Computed values

According to DFT-r2SCAN, rhombohedral MoTiZnO6 [R3] (gap: own, wavelength: 532, thickness: 500) has a calculated absorption onset relative to the band gap of 0.04 eV, a calculated Kane energy at the minimum direct band gap of 0.15 eV, an optical constant n at 532 nm of 2.39 and a Δn at 532 nm of 0.324.
According to an independent-particle absorption spectrum (r2SCAN+U, shifted to HSE06's gap), orthorhombic FeO [Ama2] (gap: HSE06, wavelength: 633, thickness: 200) has a calculated absorption onset relative to the band gap of 1.60 eV, an optical constant n at 633 nm of 2.16 and a Δn at 633 nm of 0.084. Measurements on FeO (Fm-3m) find a refractive index of 2.38 (at 550 nm).